Calculated properties

Calculations on Mg2Ni3Cu (#166) with r2SCAN yield an interband imaginary permittivity ε″ at 0.5 eV of 74, an interband imaginary permittivity ε″ at 0.75 eV of 45, an interband imaginary permittivity ε″ at 1 eV of 32, an interband imaginary permittivity ε″ at 1.25 eV of 28, an interband imaginary permittivity ε″ at 1.5 eV of 23 and an interband imaginary permittivity ε″ at 2 eV of 16.
With r2SCAN+U, we obtain for Sr2NiRuO6 (#225) an interband imaginary permittivity ε″ at 3 eV of 4.0 and an interband imaginary permittivity ε″ at 5 eV of 3.9.
With r2SCAN+rVV10, we obtain for CaLa4Bi5 (#71) an interband imaginary permittivity ε″ at 3 eV of 10 and an interband imaginary permittivity ε″ at 5 eV of 9.8.
With r2SCAN, we obtain for Sr2CuAuAs2 (P-6m2) an interband imaginary permittivity ε″ at 3 eV of 10 and an interband imaginary permittivity ε″ at 5 eV of 6.2.
Calculations on La8PdIn2 (#71) with r2SCAN yield an interband imaginary permittivity ε″ at 3 eV of 10 and an interband imaginary permittivity ε″ at 5 eV of 5.3.
Calculations on Sr2ZnGa (Fm-3m) with r2SCAN yield an interband imaginary permittivity ε″ at 0.5 eV of 29, an interband imaginary permittivity ε″ at 0.75 eV of 29, an interband imaginary permittivity ε″ at 1 eV of 18, an interband imaginary permittivity ε″ at 1.25 eV of 18, an interband imaginary permittivity ε″ at 1.5 eV of 16 and an interband imaginary permittivity ε″ at 2 eV of 14.
With r2SCAN, we obtain for Sc6Ni5Ga (#65) an interband imaginary permittivity ε″ at 0.5 eV of 53, an interband imaginary permittivity ε″ at 0.75 eV of 25, an interband imaginary permittivity ε″ at 1 eV of 13, an interband imaginary permittivity ε″ at 1.25 eV of 8.1, an interband imaginary permittivity ε″ at 1.5 eV of 5.4 and an interband imaginary permittivity ε″ at 2 eV of 7.3.
Calculations on PdPtAuZn (#99) with r2SCAN yield an interband imaginary permittivity ε″ at 3 eV of 9.8 and an interband imaginary permittivity ε″ at 5 eV of 5.4.
Calculations on BaNi2Sn (#166) with r2SCAN yield an interband imaginary permittivity ε″ at 0.5 eV of 4.6, an interband imaginary permittivity ε″ at 0.75 eV of 8.4, an interband imaginary permittivity ε″ at 1 eV of 13, an interband imaginary permittivity ε″ at 1.25 eV of 13, an interband imaginary permittivity ε″ at 1.5 eV of 12 and an interband imaginary permittivity ε″ at 2 eV of 14.
With r2SCAN, we obtain for Ca3Mg2Zn7 (#166) an interband imaginary permittivity ε″ at 3 eV of 6.5 and an interband imaginary permittivity ε″ at 5 eV of 4.5.
With r2SCAN, we obtain for EuFeOSe (#129) an interband imaginary permittivity ε″ at 3 eV of 1.6 and an interband imaginary permittivity ε″ at 5 eV of 7.9.
Calculations on CuCr2PuO8 (#65) with r2SCAN+U yield an interband imaginary permittivity ε″ at 3 eV of 5.7 and an interband imaginary permittivity ε″ at 5 eV of 4.9.